## monoclinic YPt2In (space group #11), (0 1 0) surface plane, film thickness 6.5 Å
DFT (PBEsol) results
remark: doubtful
density of states within about 0.2 eV of the Fermi energy: 0.537 states/eV per atom

## trigonal Fr3Lu(PO4)2 (space group #164), N substituting for O (N(O)), Wyckoff site 6i, x = 0.19, y = 0.81, z = 0.64
r²SCAN with HSE06 band edges results
unpaired electron count at charge +1: 2
unpaired electron count at charge 0: 1
unpaired electron count at charge -1: 0.00

## tetragonal HfTiTaPd (space group #99), (1 1 0) surface plane, film thickness 4.6 Å
DFT-LDA results
E_vac − EF: 3.7 eV

## orthorhombic Sc6Ru5Sn (space group #71)
DFT (r2SCAN) results
Fermi-level density of states: 0.31 per eV per atom

## HfTiMo2 (space group P4/mmm)
DFT (PBEsol) results
density of states within about 0.2 eV of the Fermi energy: 1.615 states/eV per atom
mean Fermi velocity ⟨vF⟩: 3.882 10⁵ m/s
Drude plasma energy ħω_p averaged over directions: 7.448 eV
ħω_p,ab: 7.490 eV
bare c-axis plasma frequency ωp,c: 7.361 eV
ρ × λ (directional average): 4.387 10⁻¹⁶ Ω m²

## CsRbGeSe2S (space group C2/m)
r²SCAN+rVV10 results
effective electron mass at 20° to the ab-plane normal: 0.90 m0
b-axis electron effective mass: 0.91 m0
effective mass mn* for electrons 20° away from the a axis: 2.6 m0

## D022 TiAl3 (space group #139), at T = 300 K
DFT (r2SCAN) results
median group velocity of heat-carrying phonons along the direction of lowest thermal conductivity: 3.2 km/s
τ_median of heat carriers along the axis of smallest κ: 9.1 ps

## trigonal Ca2CoO3 (space group #164)
DFT (r2SCAN) results
remark: doubtful: the run may have ended in a false, metastable or unconverged electronic or spin state
density of states within about 0.2 eV of the Fermi energy: 0.852 states/eV per atom
spin polarization ratio near the Fermi energy: -100 %

## film of P4/mcc NbTe4 (100) on Fm-3m TiN (100)
r²SCAN+rVV10 results
W_sep: 0.869 J/m²
minimum distance across the interface d_min: 2.85 Å
work function of NbTe4 minus that of TiN: 1.99 eV

## triclinic CuV2O6 (space group #2)
DFT (r2SCAN) results
bulk modulus divided by modulus of rigidity: 1.41
longitudinal sound velocity: 4.58 km/s
transverse sound velocity: 2.76 km/s
Debye-averaged speed of sound: 3.05 km/s
θD: 394 K
glass limit of κ_lat: 1.1 W/(m·K)

## triclinic C22H30N12O8Zn (space group #2)
r²SCAN+rVV10 shifted to the HSE06 gap results
index of refraction at 46° to the b-axis for a wavelength of 589 nm: 1.57
refractive index at 589 nm in a direction 25° from the a axis: 1.84
refractive index n for 589 nm light polarised at 34° to the c axis: 1.89

## rhombohedral RbBiSTe (space group #160)
DFT (PBEsol) results
ΔHf: -0.7 eV per atom